Experiment gives CrB (I41/amd) a density of 6200 kg/m³, or 6.2 g/cm³ (tetragonal). Calculations on tetragonal CrB (I4₁/amd, #141) with r2SCAN yield a convex hull distance ΔE_hull of 0.0 meV atom⁻¹, a cohesive energy (E_coh) of 5.26 eV/atom, a Fermi-level density of states of 0.47 per eV per atom, an unrenormalised electronic heat capacity coefficient of 2.24 mJ/(mol K²) and a volumetric mass density of 6.33 g/cm³.